crystal & symmetry & system & functional & result \\
\hline
MgNi$_{2}$RhC & No. 123 & - & r2SCAN meta-GGA & electrons per atom (filled shells, Ni 3d) 8.8; band centre from the Fermi level (filled shells, Ni 3d) -2.17 eV; electrons per atom (filled shells, Rh 4d) 8.3; band centre from the Fermi level (filled shells, Rh 4d) -3.25 eV; electrons per atom (filled shells, C 2p) 3.5; band centre from the Fermi level (filled shells, C 2p) -5.94 eV \\
ZnAlPSe & R3m & - & HSE06 hybrid DFT & calculated band gap 2.89 eV \\
La$_{5}$Pd$_{6}$In$_{11}$ & No. 65 & - & r2SCAN meta-GGA & electrons per atom (filled shells, In 5s) 1.1; band centre from the Fermi level (filled shells, In 5s) -5.81 eV; electrons per atom (filled shells, In 5p) 2.0; band centre from the Fermi level (filled shells, In 5p) -2.74 eV \\
SrLa2Hg3 & P4/mmm & +4.5% shear strain between [100] and [001] & r2SCAN meta-GGA & lowest optical phonon at the zone centre (negative if imaginary) 36.85 cm⁻¹ \\
double perovskite Sr$_{2}$CaOsO$_{6}$ & - & - & r2SCAN meta-GGA & formation energy -2.51 eV per atom \\
Sc$_{8}$GeSe$_{4}$S$_{3}$ & No. 166 & - & r2SCAN meta-GGA & plasma frequency 3.59 eV; rms Fermi velocity 4.45 ×10⁵ m/s; resistivity times mean free path 18.5 ×10⁻¹⁶ Ω m²; lowest plasma frequency 2.82 eV; highest plasma frequency 3.91 eV; resistivity times mean free path along best axis 15.7 ×10⁻¹⁶ Ω m² \\
CoGe$_{2}$ & No. 64 & for T = 300 K & r2SCAN meta-GGA & frequency below which heat is carried (50%) 73 cm-1; frequency below which heat is carried (90%) 175 cm-1 \\
Li$_{2}$Ga$_{3}$VO$_{8}$ & No. 1 & - & r2SCAN meta-GGA & electrons per atom (filled shells, O 2p) 4.9; band centre from the valence band top (filled shells, O 2p) -2.16 eV \\
GaAl$_{7}$P$_{8}$ & No. 156 & - & PET-OMAD-S (machine-learned potential) & lowest optical phonon at the zone centre (negative if imaginary) 42.28 cm⁻¹; mean lattice thermal conductivity at 300 K 41.99 W/(m K); lattice thermal conductivity across the c axis at 300 K 49.48 W/(m K); lattice thermal conductivity along the c axis at 300 K 27.02 W/(m K); mean lattice thermal conductivity at 300 K with a single isotope of each element 42.36 W/(m K) \\
C$_{13}$H$_{16}$BNO$_{2}$ & No. 15 & - & r²SCAN + spin-orbit coupling & valence spin splitting 0.00 meV; valence spin splitting coefficient α 0.00 eV Å; conduction spin splitting 0.00 meV; conduction spin splitting coefficient α 0.00 eV Å \\
K3ScCl6 & P21/c & - & HSE06 hybrid DFT & calculated band gap 5.60 eV \\
HfNbC & No. 31 & - & r2SCAN meta-GGA & states at the Fermi level per eV per atom of its element (Hf 5d) 0.38; states at the Fermi level per eV per atom of its element (Nb 4d) 0.56; states at the Fermi level per eV per atom of its element (C 2p) 0.062 \\